r2SCAN+rVV10 gives tetragonal NbP (001) covered by cubic ScPt3 (110) a shortest distance across of 2.40 Å.
r2SCAN + SOC predicts that hole-type charge carriers in Ag3P11 (Cm) (remark: The undoped crystal's own electrons and holes change the coefficient by 10 μV/K or more up to 10¹⁸ per cm³ at 900 K, and the second set's often at heavier doping and lower temperature too. Those values hang on the gap, and on giving electrons and holes the same relaxation time. r2SCAN usually makes a gap too narrow. HSE06 gives these bands a gap of 1.44 eV) has a Seebeck coefficient at 600 K (doping 1e+18 per cm³) of 472 μV/K, a Seebeck coefficient at 600 K (doping 1e+19 per cm³) of 278 μV/K, a Seebeck coefficient at 600 K (doping 1e+20 per cm³) of 116 μV/K and a Seebeck coefficient at 600 K (doping 1e+21 per cm³) of 55 μV/K.